DFT results

We ran r2SCAN shifted to the HSE06 gap on NaY(SeO$_3$)$_2$ in Pna2$_1$ and found that its long-wavelength refractive index is 1.81, its optical permittivity ε$_{opt}$ is 3.28, its RI at 589 nm is 1.84, its Δn (long-wavelength limit) is 0.114, its optical birefringence at 589 nm is 0.122 and its V-number is 39.
When double perovskite Cs$_2$BiCuCl$_6$ is calculated with r2SCAN+rVV10, the E$_{hull}$ is 2 meV/atom, the cohesion energy is 3.24 eV per atom, the volumetric mass density is 4.42 g/cm³ and the ΔH$_f$ (incl. SOC) is -1.594 eV per atom.
When LiLa$_2$AuO$_2$Se$_2$ in P$\bar{4}$m2 (+0.8% biaxial strain parallel to (001)) is calculated with revPBE0, the calculated energy band gap is 2.9 eV.
When K2Bi2Ti3O10 in Aea2 is calculated with r2SCAN+rVV10, the m*$_{DOS}$,e is 2.92 m0, the hole density-of-states effective mass is 10.89 m0, the minimum energy separation to the next conduction band for states near the CBM is 0.00 eV, the lightest principal electron mass is 0.87 m0, the absolute CBM offset between spin channels is 0.00 eV and the energy separation to the next conduction band at the CBM is 0.00 eV.
We ran r2SCAN meta-GGA on NdPmO2S in P3m1 (remark: 4f levels left out) and found that its E$_{hull}$ is 1 meV/atom and its volumetric mass density is 6.37 g/cm³.
We ran r2SCAN meta-GGA on TiTaAl in P6$_3$/mmc and found that its vibrational free energy at 50 K is 42 meV/atom, its vibrational free energy at 100 K is 39 meV/atom, its vibrational free energy at 200 K is 26 meV/atom, its vibrational free energy at 298 K is 2 meV/atom, its vibrational free energy at 600 K is -110 meV/atom and its vibrational free energy at 1000 K is -318 meV/atom.
When R-3m Bi(01-12) on Fm-3m CsF(100) is calculated with r2SCAN+rVV10, the shortest nearest-neighbor distance across the interface is 3.62 angstrom and the potential step due to the interface dipole is 0.48 eV.
We ran r2SCAN+rVV10 shifted to the HSE06 gap on LuBiSe3 in R3m and found that its calculated onset energy in excess of the band gap E$_g$ is 0.15 eV, its photon energy at which the direct absorption coefficient reaches 10 μm⁻¹ is 2.30 eV, its linear absorption coefficient (direct transitions, 589 nm) is 5.5 per μm and its theoretical maximum power conversion efficiency of a 0.5 μm thick solar cell from direct absorption is 26.5 %.